| crystal | space group | theory | result |
|---|---|---|---|
| Ru2Co2LiP12 | C2/m | r2SCAN meta-GGA | cell volume V (Z = 2) 491.0 Å³ |
| WMnN2 | P63/mmc | r2SCAN meta-GGA | unit cell volume (Z = 2) 80.72 Å³ |
| SrAs2O6 | P-31m | r2SCAN meta-GGA | cell volume V (9 atoms) 112.5 Å³ |
| AlTaZrC | P-6m2 | r2SCAN meta-GGA | unit-cell volume 125.0 Å³; number of formula units Z 2 |
| zirconia | R-3m | r2SCAN+D3(BJ) | unit cell volume (hexagonal axes) 226.0 Å³; number of atoms in the cell 18 |
| Sn3SiO8 | Cmmm | PET-OMAD-S (machine-learned potential) | cell volume 263.8 Å³; number of formula units Z 2; volume per atom 10.99 Å³ |
| Ru2Sr3Se7 | I4/mmm | r2SCAN meta-GGA | unit cell volume 593.3 Å³; number of formula units Z 2 |
| SnGeO2S2 | Cmmm | revPBE+D3(BJ) | unit-cell volume 186.1 Å³; number of atoms in the cell 12 |